DFT results

Within HSE06, NaAgPbSnCl6 [R3, rhombohedral] is found to have a mean electron effective mass of 0.91 electron masses.

Within r2SCAN, Sr2V2O4(SeO3)3 [P2_1/c, monoclinic] is found to have a mean electron effective mass of 16.00 electron masses.

sodium gallate [R-3m, rhombohedral] was studied in TASK, where its mean electron effective mass equals 0.38 electron masses.

TlCaSeCl [R3m, rhombohedral] was studied in r2SCAN+rVV10, where its mean electron effective mass equals 1.20 electron masses.

C8H10CuNS [R3, rhombohedral] was studied in r2SCAN+rVV10, where its mean electron effective mass equals 2.40 electron masses.

Rb2PdF3Br [Amm2, orthorhombic] was studied in AM05 (remark: doubtful), where its mean electron effective mass equals 1.66 electron masses.

Fr2MnS2 [Ibam, orthorhombic] was studied in r2SCAN+rVV10, where its mean electron effective mass equals 0.30 electron masses.

YAgOTe [P4/nmm, tetragonal] was studied in r2SCAN, where its mean electron effective mass equals 0.60 electron masses.

Within r2SCAN+rVV10, C2H7N7O [P2_1/c, monoclinic] is found to have a mean electron effective mass of 16.00 electron masses.

Within r2SCAN, LiPbRhF6 [P-31c, trigonal] is found to have a mean electron effective mass of 3.50 electron masses.

In4B3P7 [Imm2] was studied in PBEsol (remark: doubtful: the gap is so narrow that the bands may be inverted), where its mean electron effective mass equals 0.30 electron masses.

Within r2SCAN+rVV10, AgSbSBr2 [Cmcm, orthorhombic] is found to have a mean electron effective mass of 0.33 electron masses.

K2GaSbBr6 [R3, rhombohedral] was studied in r2SCAN+rVV10, where its mean electron effective mass equals 0.54 electron masses.

Within r2SCAN, Ag8TiS6 [Pna21] is found to have a mean electron effective mass of 0.29 electron masses.

Within r2SCAN+rVV10, C13H13N3O6 [P-1, triclinic] is found to have a mean electron effective mass of 7.70 electron masses.

Zn3Ga2(SeO3)6 [P2_1/c, monoclinic] was studied in r2SCAN, where its mean electron effective mass equals 6.00 electron masses.